HgZnS₂ (I4̄2d); Stillinger-Weber (force field); cell volume 357.4 Å³; number of formula units Z 4
GeAs₂ (C2/m); DFT-PBEsol; cell volume (6 atoms) 115.4 Å³; volume per atom 19.24 Å³
Pb₅HgSe₆ (C2/m); DFT (r2SCAN); cell volume (Z = 2) 685.6 Å³
TiGe2O6 (C2/c); DFT (r2SCAN); cell volume (Z = 4) 463.0 Å³
LiScSe₂ (R3̄m); r²SCAN+rVV10; cell volume (hexagonal axes) 244.3 Å³; number of atoms in the cell 12
HfTiNi (Pnma); hybrid DFT (HSE06); cell volume (12 atoms) 198.5 Å³
Sb₄Se₂STe₃ (C2/m); DFT-PBEsol; cell volume (20 atoms) 566.2 Å³
Sc₂Ge₂Te₅ (P3̄m1); DFT (LDA); cell volume (Z = 1) 244.2 Å³
CsMnVF₆ (P3̄1m); DFT-PBEsol; cell volume 327.0 Å³; number of atoms in the cell 18
alpha-BeCl2 (Ibam); hybrid DFT (HSE06); cell volume 353.3 Å³; number of atoms in the cell 12; volume per atom 29.44 Å³
HfGeN₂ (C2/m); PET-OMat-S (machine-learned potential); cell volume 310.0 Å³; number of formula units Z 6; volume per atom 12.92 Å³
SnGeS₃ (P2₁/c); RPBE (remark: it relaxed far from the starting structure); cell volume 705.2 Å³; number of atoms in the cell 20
Ba₂ZrTiO₆ (Fm3̄m); DFT-PBEsol; cell volume (40 atoms) 540.3 Å³
LaAgO3 (R-3c); r²SCAN+D3(BJ); cell volume (hexagonal axes, 30 atoms) 400.0 Å³
Ta₂WMo₂ (Fmmm); PET-OMAD-S (machine-learned potential); cell volume (20 atoms) 325.4 Å³
TaVSi₂Sb₂ (P4mm); DFT (r2SCAN); cell volume 103.5 Å³; number of atoms in the cell 6
PdGa (P2₁3); r²SCAN+rVV10; cell volume 116.4 Å³; number of atoms in the cell 8
VN (P6₃mc); BLYP; cell volume 44.87 Å³; number of atoms in the cell 4
SrBiF₅ (Immm); DFT (r2SCAN); cell volume 296.5 Å³; number of atoms in the cell 14
RuAg₃ (P6̄m2); DFT-PBEsol; cell volume (4 atoms) 62.89 Å³; volume per atom 15.72 Å³
RbLiZnO₂ (P3m1); DFT (r2SCAN); cell volume (5 atoms) 67.33 Å³
CsCl-type USb; MACE-MPA-0 (machine-learned potential); cell volume (Z = 1) 51.79 Å³
Ag₄VO₄ (I4̄); DFT-PBEsol; cell volume 257.2 Å³; number of atoms in the cell 18
Li₃SbO₄ (I4̄3m); DFT (r2SCAN); cell volume (Z = 8) 602.2 Å³; volume per atom 9.410 Å³
Li₂ScInO₄ (I4̄m2); SevenNet-0 (machine-learned potential); cell volume (16 atoms) 173.9 Å³
CoSn (Cmcm); CHGNet 0.3.0 (machine-learned potential) (remark: doubtful: it relaxed to a cell whose proportions differ from the given one's by over 8%); cell volume 135.5 Å³; number of formula units Z 4
WRuCo₂ (P4/mmm); optB88-vdW; cell volume (Z = 1) 50.20 Å³
Sn₃Ge₇ (R3m); rev-vdW-DF2; cell volume (hexagonal axes) 842.4 Å³; number of formula units Z 3
NiCu₂ (Fm3̄m); vdW-DF-C09; cell volume (Z = 4) 157.1 Å³
K2LaBiS4 (P2/m); SevenNet-l3i5 (machine-learned potential); cell volume (Z = 1) 229.5 Å³
Sc2MnCo3 (Cmmm); PET-OMat-S (machine-learned potential); cell volume 167.7 Å³; number of atoms in the cell 12
RbNdS2 (R-3m); DFT-PBEsol; cell volume (hexagonal axes, Z = 3) 336.4 Å³